Computed values

compound; space group; method; result
L10 AuCu; P4/mmm; DFT-PBEsol; "unit cell volume (Z = 1) 28.43 Å³; volume per atom 14.21 Å³"
antifluorite diberyllium boride; -; PBEsol, at 300 K with vibrations, on the crystal relaxed again in that; "unit cell volume 96.24 Å³; number of atoms in the cell 12"
triclinic CrNbRuSe6; P-1, No. 2; r2SCAN+rVV10; unit cell volume (18 atoms) 381.1 Å³
orthorhombic O2SnSr; Pmmn, No. 59; DFT-HSE06; unit cell volume (Z = 2) 172.6 Å³
hexagonal AsCV2; P6_3/mmc, No. 194; DFT-r2SCAN; unit cell volume (Z = 2) 94.24 Å³
Na3In2Sn; I41/amd; DFT-r2SCAN; unit cell volume (Z = 4) 612.2 Å³
Cs2HfIBr5; I4mm; r2SCAN+rVV10; "unit cell volume 654.1 Å³; number of formula units Z 2"
monoclinic Ag4Cu; C2/m, No. 12; DFT-PBEsol; "unit cell volume 312.1 Å³; number of atoms in the cell 20; volume per atom 15.61 Å³"
orthorhombic Cr3Ni; Cmmm, No. 65; DFT-r2SCAN; "unit cell volume (Z = 2) 98.56 Å³; volume per atom 12.32 Å³"
zinc blende tin carbide; -; vdW-DF-cx; "unit cell volume 128.7 Å³; number of atoms in the cell 8; volume per atom 16.09 Å³"
orthorhombic NbPd2; Immm, No. 71; TM; "unit cell volume 92.47 Å³; number of atoms in the cell 6; volume per atom 15.41 Å³"
orthorhombic As3LaZn3; Pnma, No. 62; r2SCAN+rVV10; "unit cell volume 589.4 Å³; number of atoms in the cell 28; volume per atom 21.05 Å³"
tetragonal CrHfN; P4/nmm, No. 129; DFT-PBEsol; "unit cell volume (6 atoms) 69.69 Å³; volume per atom 11.62 Å³"
rhombohedral F9Fe2; R32, No. 155; r2SCAN+U; "unit cell volume (hexagonal axes) 794.0 Å³; number of formula units Z 6"
monoclinic In2PSb; Cm, No. 8; DFT-PBEsol; unit cell volume (16 atoms) 474.7 Å³
tetragonal AlNaO4Zn2; I-42m, No. 121; DFT (LDA); "unit cell volume 181.3 Å³; number of formula units Z 2"